Computed values

Compound, Space group, Functional, Unit-cell volume (8 atoms) [Å³]
LaPtAu₂, #139, r2SCAN+SOC, 165.0